Calculated properties

Compound; Symmetry; Case; Functional; Remark; Result
Ge7Ir5; I4mm, no. 107; -; r2SCAN; -; "mass density 12.34 g/cm3; decomposition energy ΔEd (compound minus competing phases) 67 meV atom⁻¹; E_coh 5.50 eV/atom; DOS at the Fermi level 0.44 per eV per atom"
Ba4O12PbZr3; Im-3m, no. 229; -; PBEsol; doubtful: two programs disagree under PBEsol; lowest zone-center optical phonon frequency (negative if imaginary) -43.38 1/cm
Al3InLa; Imma, no. 74; -; r2SCAN; -; "absorption cross section per particle volume (C_abs/V) for a small sphere immersed in water, 400 to 700 nm 11 μm²/μm³; absorption cross section per particle volume (C_abs/V) for a small sphere immersed in water, 700 to 1350 nm 2.9 μm²/μm³"
Ag8LaTe6; R-3, no. 148; -; r2SCAN+rVV10; -; density of states at the Fermi energy 0.35 per eV per atom
AsCdPSi; I212121, no. 24; missing silicon atom (VSi); r2SCAN with HSE06 band edges; further charges may be stable; "ZPL energy for hole capture by the -3 charge state 1.36 eV; Franck–Condon relaxation energy on hole trapping by the -3 charge state 0.26 eV; mean phonon energy Eph for capture of a hole by the -3 charge state 15 meV; Huang–Rhys factor S (lower bound, hole capture, q = -3) 17.2; classical barrier height Eb for nonradiative h⁺ capture at q = -3 1.14 eV; peak photon energy emitted if hole capture by the -3 charge state is radiative 1.09 eV"
(H3O)Al(H5O2)F5·2H2O; Pc; -; r2SCAN+rVV10 shifted to the HSE06 gap; -; "n (E ∥ b, λ = 589 nm) 1.39; refractive index at 589 nm for light polarized almost perpendicular to the bc plane 1.41; n (λ = 589 nm, E at 8° to c) 1.43"
As3CsMn4; P4/mmm, no. 123; -; r2SCAN; -; "NN Mn–As separation 2.52 Å; NN Cs–As separation 3.83 Å"
PPdSc; P-62m, no. 189; -; r2SCAN; -; E_form -1.3 eV/atom
Ca2O6ScW; C2/m, no. 12; -; r2SCAN+U; -; magnetic moment per atom 0.0 Bohr magnetons per atom
CaCrFMgO4; C2/c, no. 15; -; r2SCAN+U shifted to the HSE06 gap; -; "static index of refraction (electronic only) 1.87; ε∞ 3.48; refractive index at 589 nm 1.92; zero-frequency electronic birefringence Δn(0) 0.050; birefringence at 589 nm 0.070; photon energy hν at the 1 per micron onset of direct absorption 2.64 eV"
CuMoO4; P21/c; temperature: 300; Boltzmann equation in r2SCAN+U; without scattering by spins; "directionally averaged κL at 300 K (BTE, r2SCAN+U) 1.12 W m-1 K-1; lattice thermal conductivity along the least conductive direction at 300 K (BTE, r2SCAN+U) 0.72 W m-1 K-1; κL,max/κL,min at 300 K from the r²SCAN+U phonon BTE 2.53"
H2N3Ti5; R-3m, no. 166; -; r2SCAN; -; density of states at the Fermi energy 0.47 per eV per atom
In4Sn4BiSb3; P-43m; -; PET-OMat-S (machine-learned potential); -; "shear modulus (VRH average) 3.64 GPa; E_Hill 10.53 GPa; largest normal-mode wavenumber at the simulation cell's Brillouin-zone center 103.0 1/cm; VRH Poisson's ratio 0.446; longitudinal sound velocity vl (polycrystalline) 2.470 km s⁻¹; S-wave velocity of the polycrystalline material 0.771 km s⁻¹"
β-Sn; I41/amd; +2.4% uniaxial strain along [001], other dimensions held; SG4; -; "electronic density of states near the Fermi level (within about 0.2 eV) 0.470 states/eV per atom; Fermi-surface average of vF 12.63 10⁵ m/s; uniaxial stress σ (positive in tension) 2.096 GPa"
Fe2Rh3Si; Cmmm, no. 65; -; r2SCAN; -; "electric field gradient Vzz at Si -0.89 ×10²¹ V/m²; electric field gradient asymmetry η at the silicon nucleus 0.63"
CrPSSe3; C2/m, no. 12; evaluated at temperature T = 300 K; r2SCAN+rVV10; -; "median mean free path of heat-carrying phonons 67 nm; median velocity of the phonons responsible for heat conduction 2.2 km s⁻¹; median relaxation time of heat-carrying phonons 28 ps"